Simulation summary

When tetragonal ZrO<sub>2</sub> (100) on top of monoclinic ScAl<sub>3</sub>N<sub>4</sub> (010) [wurtzite (11-20)] is calculated with r²SCAN+rVV10, the work of separation is 2.10 J/m2, the minimum interfacial distance is 1.76 angstrom and the dipole potential step across the interface is -0.81 eV.
When C10H12IN3O (P-1) is calculated with r²SCAN + spin-orbit coupling, the spin splitting of the valence band is 0.00 meV, the valence-band linear Rashba/Dresselhaus spin-splitting coefficient is 0.00 eV Å, the spin splitting of the conduction band is 0.00 meV and the k-linear conduction-band spin-splitting coefficient is 0.00 eV Å.
We ran r²SCAN+rVV10 on the lithium cerium yttrium telluride Li<sub>3</sub>CeY<sub>2</sub>Te<sub>6</sub> (C2/m) and found that its magnetic moment is 0.08 μB/atom.
We ran r²SCAN+rVV10 with HSE06 band edges on Zn on In's site in wurtzite InP (P63mc) and found that its E(0/−1) - E<sub>VBM</sub> is 0.06 eV and its E<sub>CBM</sub> - E(0/−1) is 1.42 eV. Experiment gives InP (phase not stated) a defect level above the valence band of 48 meV (for Zn, 4.2 K, acceptor, free-bound photoluminescence).
When Zr6NiSb2 (P-62m) is calculated with r2SCAN meta-GGA, the 5p-projected electron count per Sb site in the occupied bands is 3.6 and the mean energy of the filled antimony 5p states measured from the Fermi level is -3.59 eV.
When Ti substituting for Cd in Cu2CdGeTe4 (I-42m) (1 in 5) is calculated with r²SCAN50 (remark: doubtful: a hybrid seldom loses a moment, so this one has probably kept a false state from its start), the calculated largest E<sub>g</sub> near the Fermi energy is 1.699 eV, the calculated occupied-unoccupied gap is 1.699 eV, the net spin magnetic moment per cell is 0.000 μ_B and the max. atomic spin moment m<sub>s</sub> is 0.970 μ_B.
We ran r²SCAN+rVV10 with HSE06 band edges on an Y<sub>Ba</sub> center in rock-salt BaTe (Fm-3m) (in the growth that favours it most) and found that its defect formation energy E^f for a mid-gap Fermi level is -0.58 eV.
When CaRu4Si2 (Cmmm) is calculated with r2SCAN meta-GGA, the enthalpy of formation is -0.49 eV atom⁻¹.
We ran r2SCAN meta-GGA on intermetallic Cu<sub>4</sub>Au<sub>3</sub>Ga<sub>2</sub> (C2/m) and found that its bare Drude plasma energy is 6.84 eV, its lowest principal unscreened plasma frequency is 6.31 eV, its ħω of the lowest plasmon is 11.80 eV, its LSPR quality factor −ε′/ε″ (λ = 633 nm) is 1.1, its solar absorptivity of the opaque material is 25 % and its luminous transmittance of a 10 nm thick film is 31 %.
When the bismuth copper tungsten oxide BiCuW<sub>2</sub>O<sub>8</sub> (P-1) is calculated with r²SCAN + spin-orbit coupling (remark: The undoped crystal's own electrons and holes change the coefficient by 10 μV/K or more up to 10¹⁸ per cm³ at 600 K and up to 10¹⁹ at 900 K, and the second set's often at heavier doping and lower temperature too. Those values, of which some even have their sign reversed, hang on the gap, and on giving electrons and holes the same relaxation time. r2SCAN usually makes a gap too narrow. HSE06 gives these bands a gap of 1.81 eV; The holes are so heavy that they may hop rather than move in bands, which the calculation assumes), the intrinsic thermopower along the most conductive direction at 600 K is -784 μV/K, the intrinsic thermopower along the most conductive direction at 900 K is -548 μV/K, the Seebeck coefficient S of the undoped material at 600 K along the axis of second-highest conductivity is -287 μV/K, the Seebeck coefficient S of the undoped material at 900 K along the axis of second-highest conductivity is -204 μV/K, the intrinsic Seebeck coefficient along the least conductive principal axis at 600 K is -118 μV/K and the intrinsic Seebeck coefficient along the least conductive principal axis at 900 K is -153 μV/K.
When the silver gold gallium telluride AgAuGa<sub>2</sub>Te<sub>4</sub> (I-4) is calculated with HSE06 + spin-orbit coupling, the thermopower of the undoped material at 300 K assuming DOS-proportional scattering is -959 μV/K, the thermopower of the undoped material at 600 K assuming DOS-proportional scattering is -495 μV/K and the thermopower of the undoped material at 900 K assuming DOS-proportional scattering is -328 μV/K.
When the zinc aluminum sulfide ZnAl<sub>5</sub>S<sub>8</sub> (F-43m) is calculated with r2SCAN meta-GGA, the 3d-projected electron count per Zn site in the occupied bands is 10, the mean energy of the filled zinc 3d states measured from the Fermi level is -9.34 eV, the 3p-projected electron count per Al site in the occupied bands is 1.6, the 3p-projected electron count per S site in the occupied bands is 4.8 and the mean energy of the filled sulfur 3p states measured from the Fermi level is -5.90 eV.
We ran HSE06 hybrid DFT on the copper iron scandium oxide Cu<sub>5</sub>FeSc<sub>6</sub>O<sub>13</sub> (P-6m2) and found that its site magnetic moment (max.) is 3.81 μ_B and its J<sub>s</sub> is 0.00 T.
When Sc3Rh2In3 (P-62m) is calculated with r2SCAN meta-GGA, the minimum Sc–Rh interatomic distance is 2.77 angstrom and the minimum Rh–In interatomic distance is 2.90 angstrom.
We ran DFT (PBEsol) on the iridium zinc germanide Ir<sub>2</sub>ZnGe (Fm-3m) (on the lattice of Ni2ZnGe) and found that its resistivity ρ at 300 K is 6.8 μΩ-cm.
We ran optB86b-vdW+SOC on the iron germanide FeGe<sub>2</sub> (Fmmm) and found that its magnetic moment is 0.00 μB/atom.
When Ba2ScN4 (I4/mmm) is calculated with DFT-LDA, the calculated VBM–CBM gap is 0.00 eV.
We ran HSE06 hybrid DFT on intermetallic WCo<sub>4</sub>Al<sub>3</sub> (I4/mmm) (on the lattice of WRu4Al3) (remark: doubtful; without LO-TO splitting) and found that its ω<sub>max</sub>(Γ) is 298 cm⁻¹.
When Ti<sub>4</sub>PS<sub>5</sub> (C2/m) is calculated with r2SCAN meta-GGA, the spectral reflectance R(λ) at 450 nm is 35 %, the spectral reflectance R(λ) at 550 nm is 37 %, the spectral reflectance R(λ) at 633 nm is 37 % and the spectral reflectance R(λ) at 650 nm is 37 %.
When Co2Be (Pnma) is calculated with r2SCAN meta-GGA, the density is 7.16 g cm⁻³, the energy of cohesion is 4.46 eV atom⁻¹ and the Fermi-level density of states is 0.70 per eV per atom.
When the cobalt nickel copper nitride Co<sub>2</sub>NiCuN (P4/mmm) is calculated with r²SCAN + spin-orbit coupling, the magnetic polarization J (spin only) is 0.85 T.
When a neutral V<sub>Cr</sub> center (14-fold site) in intermetallic Ta<sub>13</sub>Cr<sub>3</sub> (Amm2) (32-atom cell) is calculated with r2SCAN meta-GGA, the mean radial shift ⟨Δr⟩ of the defect's first neighbours (negative if inward) is 0.009 angstrom and the maximum atomic displacement in the host lattice is 0.155 angstrom.
We ran r2SCAN meta-GGA on the cesium barium copper fluoride Cs<sub>2</sub>BaCu<sub>2</sub>F<sub>7</sub> (I4/mmm) and found that its m<sub>e</sub>* in the ab plane is 4.6 m0.
We ran HSE06 + spin-orbit coupling on the InAs/In<sub>0.375</sub>Al<sub>0.4375</sub>Ga<sub>0.1875</sub>Sb interface grown on InAs(001) and found that its ΔE<sub>c</sub> (In<sub>0.375</sub>Al<sub>0.4375</sub>Ga<sub>0.1875</sub>Sb relative to InAs) is 1.264 eV, its ΔE<sub>v</sub> (InAs relative to In<sub>0.375</sub>Al<sub>0.4375</sub>Ga<sub>0.1875</sub>Sb) is -0.584 eV, its calculated band gap E<sub>g</sub> of InAs is 0.300 eV and its calculated band gap E<sub>g</sub> of In<sub>0.375</sub>Al<sub>0.4375</sub>Ga<sub>0.1875</sub>Sb is 0.980 eV.
We ran r²SCAN+rVV10 on tetragonal LaCuOS (102) on top of antifluorite K<sub>2</sub>Te (110) and found that its work of separation is 0.609 J/m2, its minimum interfacial distance is 2.47 angstrom and its dipole potential step across the interface is 0.321 eV.
We ran r²SCAN+rVV10 on Na<sub>2</sub>S·5H<sub>2</sub>O (Cmcm) and found that its first-order pressure coefficient of the electronic gap is 173 meV/GPa, its calculated derivative of the band gap with respect to ln V is -5.40 eV, its calculated direct-gap volume deformation potential a<sub>V</sub> is -5.40 eV and its bulk modulus B is 31.3 GPa.
We ran DFT-LDA on CuSn2 (C2/m) and found that its V/N is 20.0 Å3/atom.
We ran HSE06 + spin-orbit coupling on holes in SrSi2 (P4332) and found that its Seebeck coefficient at 300 K and a carrier concentration of 1e+18 cm⁻³ is 116 μV/K, its Seebeck coefficient at 300 K and a carrier concentration of 1e+19 cm⁻³ is 141 μV/K, its Seebeck coefficient at 300 K and a carrier concentration of 1e+20 cm⁻³ is 82 μV/K and its Seebeck coefficient at 300 K and a carrier concentration of 1e+21 cm⁻³ is 29 μV/K.
We ran DFT (PBEsol) on CaC2-III (C2/m) and found that its lowest optical phonon frequency at Γ (imaginary shown as negative) is 92.73 cm⁻¹.
We ran r2SCAN meta-GGA on CsNH<sub>2</sub>SO<sub>3</sub> (P2<sub>1</sub>/c) and found that its average Bader charge of Cs is 0.92 e, its average Bader charge of N is -1.38 e, its average Bader charge of H is 0.45 e, its average Bader charge of S is 3.87 e and its average Bader charge of O is -1.44 e.
We ran r²SCAN+rVV10 on F-43m ZnTe(100) on P-3m1 SrMg2As2(10-11) and found that its work of separation is 0.71 J/m2, its minimum interfacial distance is 2.42 angstrom and its dipole potential step across the interface is 1.23 eV.
When the silver lead zirconium fluoride Ag<sub>2</sub>PbZrF<sub>8</sub> (Pmmm) is calculated with HSE06 hybrid DFT, the calculated VBM–CBM gap is 4.86 eV.